Computed values

Compound, Space group, Case, Theory, Remark, Result
Sc5Ni2Pt, I4/mcm, -, DFT-r2SCAN, -, spectral width of the hyperbolic regime 0.00 eV; mean imaginary part of the interband dielectric function from 800 to 2500 nm 40
cubic Ag (100)/rhombohedral NaTlO2 (10-14), -, -, r²SCAN+rVV10, this method failed a lab check: work of separation, work of interfacial separation 0.959 J/m²
MgGaAlSe4, I-4, n-type carriers, r²SCAN with spin–orbit coupling, -, maximum S²σ/τ at 300 K 5.8 ×10¹⁰ W/(m K² s); maximum S²σ/τ at 600 K 19 ×10¹⁰ W/(m K² s); maximum S²σ/τ at 900 K 34 ×10¹⁰ W/(m K² s)
cubic NbN (100)/cubic Rh2P (100), -, -, r²SCAN+rVV10, -, work of interfacial separation 3.30 J/m²; shortest nearest-neighbor distance across the interface 2.28 angstrom; interfacial contact potential -1.35 eV